Simulation summary

## LiBa<sub>3</sub>Cu<sub>2</sub>Se<sub>2</sub>SF<sub>3</sub> in Pmmn
HSE06 results
total spin moment: 0.00 μB/formula unit